Calculated properties

- Ca5LaPt6 (space group Cmmm): DFT-r2SCAN Fermi-level density of states 0.21 per eV per atom
- BaSe2O5 (space group P21/c), (010) surface, ending in O over Ba, from the bulk band edges: DFT-r2SCAN surface IP 6.31 eV
- YCrTeO₆ (space group P-31c): r2SCAN+U average spin moment ms per Cr site including the moments it induces 3 μ_B
- TmMn₂Ge₂ (space group I4/mmm): DFT-r2SCAN minimum Ge–Ge interatomic distance 2.48 Å, shortest Mn–Ge distance 2.49 Å, shortest Tm–Ge distance 3.11 Å
- FrCoTiOF₅ (space group Imma): r2SCAN+U shifted to the HSE06 gap refractive index n (λ → ∞) 1.71, high-frequency dielectric constant 2.93, n(589 nm) 1.75, Δn (long-wavelength limit) 0.245, Δn at 589 nm 0.295, Abbe number (νd) 24
- ScMg₂Au₃ (space group P-3m1): DFT-r2SCAN B0 100 GPa
- C₁₂H₁₄Cl₂O₅S (space group P-1): r2SCAN+SOC band gap Eg including spin-orbit coupling (r2SCAN) 2.33 eV
- Tl₃AgZr₂Se₆ (space group C2/m): r2SCAN+rVV10 average net Bader charge per Tl atom 0.57 e, average net Bader charge per Ag atom 0.42 e, average net Bader charge per Zr atom 2.04 e, average net Bader charge per Se atom -1.03 e
- AgBS2, (001) film, about 9 Å thick (on the ordered crystal's own axes), with O for the outermost S: DFT-PBEsol calculated minimum direct band gap 1.946 eV
- P-4m2 AlInAs2(100) [zincblende (110)] on Pnma SrGd2O4(001): r2SCAN+rVV10 with HSE06 band edges (remark: 4f levels left out) VBO (AlInAs₂ − SrGd₂O₄) 2.49 eV, CBO (AlInAs₂ − SrGd₂O₄) -1.20 eV
- BaPdO₂ (space group Cmcm): DFT-r2SCAN mh* (∥ c) 1.5 mₑ, effective hole mass parallel to a 3.6 mₑ, b-axis hole effective mass 9.1 mₑ
- La₆SbP₂S₃ (space group C2/m): r2SCAN+rVV10 B0 76 GPa
- TlCdGeBr₅ (space group C2/c): r2SCAN+rVV10 average net Bader charge per Tl atom 0.73 e, average net Bader charge per Cd atom 1.03 e, average net Bader charge per Ge atom 1.03 e, average net Bader charge per Br atom -0.56 e
- CaSe2O5 (space group Pbcn): DFT-HSE06 calculated band gap 4.83 eV
- Ba₃BAsS₇ (space group Pnma): r2SCAN+rVV10 (remark: without LO-TO splitting) maximum zone-center phonon frequency (no LO-TO splitting) 864 cm-1
- Ti₄IrBi₂ (space group I4/mcm): DFT-r2SCAN total DOS at the Fermi energy calculated with SOC 0.42 per eV per atom